copper zinc fluoride Cu2ZnF6 (Pnnm) by r2SCAN+U => net magnetic moment 0.00 μB per formula unit
lithium platinum arsenide Li3Pt3As2 (I213) by r²SCAN => magnetic moment 0.00 μB/formula unit
Fe2(SO4)3 (P21/c) by r2SCAN+U => total spin moment 0.00 μB per formula unit
cesium strontium bromide Cs3Sr2Br7 (I4/mmm) by r²SCAN => magnetic moment 0.00 μB/formula unit
sodium europium rhenium hydride NaEu2ReH6 (Fm-3m) by r²SCAN => total magnetic moment 14.0 μB per formula unit
Rb2Te (P63/mmc) by r²SCAN => net moment per formula unit 0.00 μB
manganese indium germanide Mn2In2Ge (P-3m1) by r²SCAN => net magnetic moment 0.00 μB/formula unit
silver indium oxide Ag3In4O8 (R-3m) by r²SCAN => net moment 0.00 μB/formula unit
Ti-W-Co-Ni compound TiWCo4Ni2 (Pmm2) by r²SCAN (remark: another spin order may be lower) => magnetic moment 1.77 μB/formula unit
ReRbO3Cl (P21/m) by DFT-LDA => total magnetic moment per formula unit 0.00 μB
yttrium gallium oxide Y4Ga2O9 (P21/c) by r²SCAN => magnetic moment per formula unit 0.00 μB
barium ruthenium tin oxide Ba2RuSnO6 (Fm-3m) by r²SCAN (remark: other calculations of this phase find no net moment) => magnetic moment per formula unit 2.09 μB
rubidium silver manganese fluoride RbAgMnF6 (Imma) by PBE+U (remark: another spin order may be lower) => total spin moment 3.66 μB/formula unit
Ni-Pd compound Ni7Pd9 (I4/mmm) by HSE (remark: doubtful: a reported test of magnetic order or of stability may not show what is said of it; another spin order may be lower) => magnetic moment 2.47 μB per formula unit
V-Pd-Pt compound V2Pd3Pt3 (Fmmm) by WC (remark: another spin order may be lower) => total magnetic moment 2.44 μB/formula unit
barium lanthanum bismuth oxide Ba2LaBiO6 (R-3) by r2SCAN+rVV10 => net magnetic moment 0.00 μB per formula unit